Computed values

| crystal | symmetry | theory | result |
|---|---|---|---|
| RbCrH2F6 | C2/c | r²SCAN+U+rVV10 | nearest-neighbour bond length d(H–F) 0.97 Å; nearest-neighbour bond length d(Cr–F) 1.87 Å; nearest-neighbour bond length d(Rb–F) 2.78 Å |
| La3GdO4Br4 | P4mm | r²SCAN | nearest-neighbour bond length d(Gd–O) 2.31 Å; nearest-neighbour bond length d(La–O) 2.37 Å; nearest-neighbour bond length d(Gd–Br) 3.27 Å; nearest-neighbour bond length d(La–Br) 3.27 Å |
| Mg3 Pd2 Sn2 | C2/m, #12 | r²SCAN | nearest-neighbour bond length d(Pd–Sn) 2.67 Å; nearest-neighbour bond length d(Mg–Pd) 2.72 Å |
| Au8 Ge3 Sr3 | Pnnm, #58 | r²SCAN | nearest-neighbour bond length d(Au–Ge) 2.56 Å; nearest-neighbour bond length d(Sr–Au) 3.13 Å |
| Cl6 In5 Li1 | C2/m, #12 | r²SCAN+rVV10 | nearest-neighbour bond length d(Li–Cl) 2.49 Å; nearest-neighbour bond length d(In–Cl) 2.83 Å |
| S7 Tb5 | C2/m, #12 | r²SCAN | nearest-neighbour bond length d(Tb–S) 2.69 Å |
| Cl2 Ge1 I2 K2 | I4/mmm, #139 | r²SCAN+rVV10 | nearest-neighbour bond length d(Ge–Cl) 2.59 Å; nearest-neighbour bond length d(Ge–I) 2.98 Å; nearest-neighbour bond length d(K–Cl) 3.42 Å |
| Sc2TaIr9 | P4/mmm | r²SCAN | nearest-neighbour spacing d(Ir–Ir) 2.73 Å; nearest-neighbour bond length d(Ta–Ir) 2.73 Å; nearest-neighbour bond length d(Sc–Ir) 2.77 Å |
| C12H9BrN2O2S | P-1, #2 | r²SCAN+rVV10 | nearest-neighbour bond length d(H–N) 1.01 Å; nearest-neighbour bond length d(C–H) 1.08 Å; nearest-neighbour spacing d(C–C) 1.38 Å; nearest-neighbour bond length d(C–N) 1.38 Å; nearest-neighbour bond length d(O–S) 1.44 Å; nearest-neighbour bond length d(C–Br) 1.90 Å |
| Mg3 Sc3 Y1 | P63/m, #176 | r²SCAN | nearest-neighbour bond length d(Sc–Mg) 3.16 Å; nearest-neighbour bond length d(Y–Mg) 3.27 Å |
| Pt1 Rh2 Zr1 | P4/mmm, #123 | r²SCAN | nearest-neighbour bond length d(Rh–Pt) 2.79 Å; nearest-neighbour bond length d(Zr–Rh) 2.79 Å |
| C8H9N3O | P-1, #2 | r²SCAN+rVV10 | nearest-neighbour bond length d(C–H) 1.08 Å; nearest-neighbour bond length d(C–N) 1.16 Å; nearest-neighbour bond length d(C–O) 1.23 Å; nearest-neighbour spacing d(C–C) 1.35 Å |
| Ag1 As1 Ca1 O4 | Cmcm, #63 | r²SCAN | nearest-neighbour bond length d(As–O) 1.68 Å; nearest-neighbour bond length d(Ag–O) 2.28 Å; nearest-neighbour bond length d(Ca–O) 2.31 Å |
| Ba2 Ir1 Zn1 | Amm2, #38 | r²SCAN | nearest-neighbour bond length d(Ir–Zn) 2.51 Å; nearest-neighbour bond length d(Ba–Ir) 3.17 Å; nearest-neighbour bond length d(Ba–Zn) 3.24 Å |
| Cr2 Fe3 O24 P6 Sn1 | P1, #1 | r²SCAN+U | nearest-neighbour bond length d(P–O) 1.51 Å; nearest-neighbour bond length d(Fe–O) 1.91 Å; nearest-neighbour bond length d(Sn–O) 1.97 Å; nearest-neighbour bond length d(Cr–O) 2.05 Å |
| Ir1 Ru2 V5 | I4/mmm, #139 | r²SCAN | nearest-neighbour bond length d(V–Ir) 2.59 Å; nearest-neighbour bond length d(V–Ru) 2.59 Å; nearest-neighbour spacing d(V–V) 2.59 Å |
| (HCl)2(SeCl4) | C2/c | r²SCAN+rVV10 | nearest-neighbour bond length d(H–Cl) 1.30 Å; nearest-neighbour bond length d(Se–Cl) 2.19 Å |
| C4H6N11NaO2 | C2/c | r²SCAN+rVV10 | nearest-neighbour bond length d(O–H) 0.98 Å; nearest-neighbour bond length d(C–H) 1.08 Å; nearest-neighbour spacing d(N–N) 1.29 Å; nearest-neighbour bond length d(C–N) 1.31 Å; nearest-neighbour bond length d(Na–O) 2.41 Å |
| Li3VSe2S2 | Cmm2 | r²SCAN+rVV10 | nearest-neighbour bond length d(V–S) 2.15 Å; nearest-neighbour bond length d(V–Se) 2.28 Å; nearest-neighbour bond length d(Li–S) 2.42 Å |
| Mn2 Na2 O6 Zn1 | C2/m, #12 | r²SCAN+U | nearest-neighbour bond length d(Mn–O) 1.91 Å; nearest-neighbour bond length d(Zn–O) 2.04 Å; nearest-neighbour bond length d(Na–O) 2.33 Å |
| Ni7 P2 Ta1 | I4/mmm, #139 | r²SCAN | nearest-neighbour bond length d(Ni–P) 2.24 Å; nearest-neighbour spacing d(Ni–Ni) 2.58 Å; nearest-neighbour bond length d(Ta–Ni) 2.58 Å |
| Fe2 O3 Pr2 S2 | I4/mmm, #139 | r²SCAN | nearest-neighbour bond length d(Fe–O) 2.00 Å; nearest-neighbour bond length d(Pr–O) 2.35 Å; nearest-neighbour bond length d(Fe–S) 2.61 Å |
| Ba1 O6 Ta2 | Pbam, #55 | r²SCAN | nearest-neighbour bond length d(Ta–O) 1.90 Å; nearest-neighbour bond length d(Ba–O) 2.72 Å |
| Ir2 Mg1 O6 | P321, #150 | r²SCAN | nearest-neighbour bond length d(Ir–O) 1.95 Å; nearest-neighbour bond length d(Mg–O) 1.98 Å |